First-principles data

We ran r2SCAN+rVV10 on NaRb2AsCl6 (space group I4/m) and found that its electron effective mass in the ab plane is 0.83 m_0 and its effective electron mass in the c direction is 0.63 m_0.
When Rb3SmHo2Te6 (space group C2/m) is calculated with r2SCAN+rVV10, the m_e* along b is 0.42 m_0, the conduction-band effective mass along a is 0.42 m_0 and the m_e* (⊥ ab) is 0.72 m_0.
We ran r2SCAN on Pu3LiCs4O12 (space group Fmm2) and found that its conduction-band effective mass along a is 1.4 m_0 and its m_e* along b is 19 m_0.
We ran r2SCAN+U on CsMnGaF6 (space group Imma) and found that its conduction-band effective mass along a is 0.51 m_0, its effective electron mass in the c direction is 0.53 m_0 and its m_e* along b is 0.53 m_0.
When TiMn2Na2Se6 (space group C2/m) is calculated with r2SCAN, the m_e* along b is 1.2 m_0, the m_e* (16° from a*) is 1.9 m_0 and the effective electron mass at 16° to the c direction is 5.0 m_0.
When TiO7I2 (space group Cmc21) is calculated with r2SCAN+rVV10, the m_e* along b is 0.96 m_0, the effective electron mass in the c direction is 1.6 m_0 and the conduction-band effective mass along a is 1.8 m_0.
When V5K3S10 (space group P1) is calculated with r2SCAN, the m_e* at 10° from a is 2.9 m_0 and the effective electron mass at 9° to the [10−1] direction is 3.8 m_0.
We ran r2SCAN on Lu3BiSn4O14 (space group R-3m) and found that its electron effective mass in the ab plane is 0.58 m_0 and its effective electron mass in the c direction is 0.41 m_0.
We ran r2SCAN+U on Mg2MnTaO6 (space group P21/m) and found that its m_e* along b is 0.88 m_0, its m_e* (19° from a*) is 3.3 m_0 and its effective electron mass at 19° to the c direction is 12 m_0.
We ran r2SCAN on ZnNd2BaS5 (space group I4/mcm) and found that its electron effective mass in the ab plane is 0.38 m_0 and its effective electron mass in the c direction is 1.2 m_0.
When In2CdPo4 (space group I-4) is calculated with r2SCAN+rVV10, the electron effective mass in the ab plane is 0.037 m_0 and the effective electron mass in the c direction is 0.080 m_0.
When NpKN2 (space group C2/m) is calculated with r2SCAN, the m_e* along b is 2.7 m_0, the m_e* (12° from a*) is 6.8 m_0 and the effective electron mass at 12° to the c direction is 12 m_0.